First-principles data

When Zr3NbS8 (R-3m) is calculated with r2SCAN+rVV10, the energy above hull (E_hull) is 53 meV/atom, the cohesive energy per atom is 5.71 eV per atom, the density of states at the Fermi level is 0.24 per eV per atom, the unrenormalised electronic heat capacity coefficient is 6.8 mJ/(mol K²) and the density is 3.85 g/cm3. We ran r2SCAN+U+rVV10 on CsSrMn2Cl8 (P-3) and found that its energy above hull (E_hull) is 138 meV/atom, its density of states at the Fermi level is 0.67 per eV per atom, its unrenormalised electronic heat capacity coefficient is 18.8 mJ/(mol K²) and its density is 2.87 g/cm3.